Crystal, Space group, Case, Theory, Remark, Result
FeCoIrGa, F-43m, -, DFT-r2SCAN, -, C11 279 GPa; C12 192 GPa; C44 131 GPa
Ba2YAg5Se6, "C2/m, #12", at 300 K, r²SCAN+rVV10, -, cubic anharmonic force as a percentage of the harmonic force at classical thermal displacements 24; percent of heat-carrying phonon scattering due to four-phonon processes 19; percentage contribution of tunneling to thermal conductivity 34
BaCu2GeS3Se, "P1, #1", -, vdW-DF-cx, -, calculated band-gap energy 0.98 eV
Mo2S3Te, "Pmc21, #26", "two-dimensional (2D) nanosheet, 2 layers", r²SCAN+rVV10, -, energy of cleavage 0.43 J m-2
Nb2IrB2, "Immm, #71", -, DFT-r2SCAN, -, volume 12.0 Å3/atom
GaN, -, Ca at the Ga position, r²SCAN with HSE06 band edges, further charges may be stable, unpaired electron count at charge 0 1; unpaired electron count at charge -1 0.00
CsCl-type PdIn, -, -, DFT-PBEsol, -, volume 17.1 Å3/atom
Be2PbZnTe4, "P3m1, #156", on the lattice of Be2HgZnTe4, PBEsol+U, -, minimum optical phonon frequency ω_min at the Γ point (imaginary modes negative) -28.37 1/cm
Y6MnAs2, P-62m, -, r²SCAN+rVV10, -, Y 4d contribution to N(E_F) in states per eV per Y atom 0.39; Mn 3d contribution to N(E_F) in states per eV per Mn atom 0.16; As 4s contribution to N(E_F) in states per eV per As atom 0.003; As 4p contribution to N(E_F) in states per eV per As atom 0.041
KZnPuO5, "C2/c, #15", -, DFT-r2SCAN, -, m_e* (6° from [001]) 1.4 m0; conduction-band effective mass along b 4.3 m0; effective mass of electrons at an angle of 6° to the normal of the (100) plane 5.4 m0
CaAg2, "Imma, #74", "Zr at the Ca position, 1 in 8", r²SCAN+SOC, -, density of states N(E) averaged over approximately E_F ± 0.4 eV 0.517 states/eV per atom
non-crystalline 26.1Al2O3·39.2SiO2·30.1MgO·4.6P2O5, -, -, r²SCAN with HSE06's shift, a learned potential made the glass, calculated Tauc band gap 5.998 eV; refractive index n at λ = 633 nm 1.600
Pb2TiS3Se3, P3m1, -, HSE06+D3(BJ), doubtful: it includes the strain energy of another functional's geometry, heat of formation -0.44 eV atom⁻¹
CrCu5, Cmmm, -, PBEsol+SOC, -, net spin moment 0.00 μ_B/atom
Ca2Cu5Au12, "R-3m, #166", -, DFT-r2SCAN, -, Cu–Cu nearest-neighbor distance 2.55 Å; nearest-neighbour Cu–Au distance 2.58 Å; nearest-neighbour Ca–Au distance 3.22 Å
Hf3Al, "Pm-3n, #223", -, SG4, without LO-TO splitting, maximum zone-center phonon frequency (no LO-TO splitting) 251 1/cm
Gd2MoO6, "I41/acd, #142", -, DFT-r2SCAN, -, net spin moment 0.00 μ_B/atom
CuGe2P3, "Cc, #9", at 600 K, DFT-r2SCAN, -, 50% thermal conductivity accumulation frequency 64 1/cm; 90% thermal conductivity accumulation frequency 106 1/cm
Na4Tl3AgO8, "C2/m, #12", -, DFT-r2SCAN, -, electron DOS mass m_de 3.4 m0; electron effective density of states (Nc) at 300 K 1.6e+20 per cm³; energy difference between the first and second conduction bands 1.77 eV; hole effective mass m_h* 2.4 m0; valence band DOS mass 10 m0; effective density of states in the valence band at 300 K 7.9e+20 per cm³
TaWCN, P3m1, -, DFT-r2SCAN, -, heat of formation -0.39 eV atom⁻¹
Hf2TiGeC4, "P3m1, #156", -, DFT-PBEsol, doubtful: two programs disagree under PBEsol, directional harmonic mean hole mass ⟨1/m_h*⟩⁻¹ 1.343 m0
CaS2O7, "P-1, #2", valence-band holes, r²SCAN+SOC, "The holes are so heavy that they may hop rather than move in bands, which the calculation assumes", 600 K Seebeck coefficient when doped to 1e+18 carriers per cubic centimeter 814 μV/K; 600 K Seebeck coefficient when doped to 1e+19 carriers per cubic centimeter 616 μV/K; 600 K Seebeck coefficient when doped to 1e+20 carriers per cubic centimeter 418 μV/K; 600 K Seebeck coefficient when doped to 1e+21 carriers per cubic centimeter 220 μV/K
Na2MnP2O7, P-1, -, r²SCAN+U, -, antiferromagnetic ordering temperature 5.4 K; magnetic transition temperature (MFA) 11 K; Weiss temperature -4.5 K; magnon energy bandwidth 1.6 meV; maximum magnon velocity 0.59 km s⁻¹; lowest magnon propagation speed 0.11 km s⁻¹
Y5Ni6, "Cmmm, #65", -, DFT-r2SCAN, -, volume 19.3 Å3/atom
YPS, Pnma, "F on S's site, site 4c at 0.01 0.25 0.32", DFT-HSE06, -, trap level E_t − E_v (0/+1) 0.89 eV; trap depth E_c − E_t (0/+1) 0.01 eV
K2Cr2NpS6, "C2/m, #12", -, DFT-r2SCAN, -, 3p-projected electron count per K site in the occupied bands 6.0; centroid of the occupied K 3p PDOS (E_VBM = 0) -13.90 eV; 3d-projected electron count per Cr site in the occupied bands 4.6; centroid of the occupied Cr 3d PDOS (E_VBM = 0) -2.09 eV; 6d-projected electron count per Np site in the occupied bands 2.3; 5f-projected electron count per Np site in the occupied bands 4.0
GaCr3VSe8, R3m, -, DFT-r2SCAN, -, nearest-neighbour Ga–Se distance 2.42 Å; nearest-neighbour V–Se distance 2.43 Å; nearest-neighbour Cr–Se distance 2.48 Å
FeSi-type PdAl, -, -, HSE12s+SOC, -, minimum optical phonon frequency ω_min at the Γ point (imaginary modes negative) 125.7 1/cm
Cs3Li2ScBr8, "P-3m1, #164", -, r²SCAN+rVV10, -, average volume of cesium atoms by Bader partitioning 40.0 Å^3; average volume of lithium atoms by Bader partitioning 3.8 Å^3; average volume of scandium atoms by Bader partitioning 10.3 Å^3; average volume of bromine atoms by Bader partitioning 43.6 Å^3
HfTiIr2Sb2, "Pm, #6", -, DFT-r2SCAN, -, energy above the ground-state hull 8 meV per atom; cohesive energy 6.05 eV atom⁻¹; ρ_calc 11.79 g cm⁻³; formation energy per atom including spin-orbit coupling -0.974 eV atom⁻¹
Rh2AgZn3, "P4/mmm, #123", -, DFT-PBEsol, -, density of states N(E) averaged over approximately E_F ± 0.2 eV 0.246 states/eV per atom; modulus of rigidity (Hill average) 65.24 GPa; Young's modulus (Voigt–Reuss–Hill average) 172.5 GPa; elastic stiffness c11 206.7 GPa; elastic stiffness c12 147.5 GPa; elastic stiffness c13 130.4 GPa
Cs3PuNb2O8, "P-3m1, #164", -, r²SCAN shifted to the HSE06 gap, -, "absorption threshold for vertical transitions at α = 1 μm⁻¹ 3.78 eV; calculated absorption edge offset above E_g 0.25 eV; absorption threshold for vertical transitions at α = 10 μm⁻¹ 5.10 eV; linear absorption coefficient (direct transitions, 589 nm) 0.00 per μm; limiting efficiency of a 0.5-micrometre-thick solar cell based on the direct absorption spectrum 0.3 %"